[r2SCAN+rVV10+SOC] BiTlMgCl6 in No. 149: unit-cell volume (Z = 1) = 268.6 Å³
[WC] InPdRuMg in No. 216: unit-cell volume (16 atoms) = 257.4 Å³
[rev-vdW-DF2] CdMg3Se4 in No. 215: unit-cell volume = 222.8 Å³, number of formula units Z = 1
[GGA-PBE] Ge3CSi12 in R3: unit-cell volume (hexagonal axes) = 848.5 Å³, number of atoms in the cell = 48, volume per atom = 17.68 Å³
[GGA-PBEsol] Sc6SiSe5 in C2/m: unit-cell volume = 473.5 Å³, number of atoms in the cell = 24
[r²SCAN] NiTaSb2 in No. 62: unit-cell volume (16 atoms) = 301.1 Å³
[HSE] AlGaNiAg in No. 99: unit-cell volume (4 atoms) = 56.90 Å³
[HSE] Cu2ZnSiSe4 in I-4: unit-cell volume = 344.5 Å³, number of formula units Z = 2
[GGA-PBEsol] U3O8 in P-31m: unit-cell volume = 146.6 Å³, number of formula units Z = 1
[HSE12s+SOC] WTa3Ti2C3 in No. 156: unit-cell volume = 117.8 Å³, number of formula units Z = 1
[r²SCAN] orthorhombic Mn2Ca3O7 in No. 36: unit-cell volume (48 atoms) = 534.2 Å³
[MACE-MPA-0 (machine-learned potential)] TbNaSe2 in No. 166: unit-cell volume (hexagonal axes) = 316.9 Å³, number of formula units Z = 3